formula, space group, system, functional, result
BaP2Pt2Sr, "P-3m1, No. 164", "wavelength: 544, thickness: 10", r2SCAN+rVV10, CIELAB b* 8; chroma in the L*a*b* color space 8; solar absorptance αs (flat surface) 47 %; VLT of a 10 nm film 54 %; hyperbolic window width ΔE 0.54 eV
PbTeTh, "I4/mmm, No. 139", "wavelength: 1550, thickness: 10", r2SCAN+rVV10, CIELAB b* -3; chroma in the L*a*b* color space 4; solar absorptance αs (flat surface) 52 %; luminous transmittance in daylight (10 nm film) 24 %; hyperbolic window width ΔE 0.63 eV; polarization-dependent reflectance difference (1550 nm) 46 points
CaP, "Fm-3m, No. 225", "wavelength: 800, thickness: 10", PBEsol, CIELAB b* 58; chroma in the L*a*b* color space 63; solar absorptance αs (flat surface) 45 %; luminous transmittance in daylight (10 nm film) 82 %; hyperbolic window width ΔE 0.00 eV; polarization-dependent reflectance difference (800 nm) 0 points
ClSZr, "Pmmn, No. 59", "wavelength: 633, thickness: 10", PBEsol, CIELAB b* 0.00; chroma in the L*a*b* color space 24; solar absorptance αs (flat surface) 57 %; luminous transmittance in daylight (10 nm film) 86 %; hyperbolic window width ΔE 1.85 eV; polarization-dependent reflectance difference (633 nm) 71 points
InLiZn, "P-6m2, No. 187", "wavelength: 300, thickness: 10", PBEsol, CIELAB b* -6; chroma in the L*a*b* color space 6; solar absorptance αs (flat surface) 26 %; luminous transmittance in daylight (10 nm film) 13 %; hyperbolic window width ΔE 0.00 eV; polarization-dependent reflectance difference (300 nm) 16 points
AgLiMg, "I4mm, No. 107", "wavelength: 350, thickness: 10", PBEsol, CIELAB b* 16; chroma in the L*a*b* color space 16; solar absorptance αs (flat surface) 17 %; luminous transmittance in daylight (10 nm film) 48 %; hyperbolic window width ΔE 0.00 eV; polarization-dependent reflectance difference (350 nm) 5 points
CY3Zn, "Cmcm, No. 63", "wavelength: 532, thickness: 10", PBEsol, CIELAB b* 6; chroma in the L*a*b* color space 6; solar absorptance αs (flat surface) 48 %; luminous transmittance in daylight (10 nm film) 39 %; hyperbolic window width ΔE 0.00 eV; polarization-dependent reflectance difference (532 nm) 3 points
Cu2GaSr, "R-3m, No. 166", "wavelength: 633, thickness: 10", PBEsol, CIELAB b* 12; chroma in the L*a*b* color space 12; solar absorptance αs (flat surface) 33 %; VLT of a 10 nm film 50 %; hyperbolic window width ΔE 0.00 eV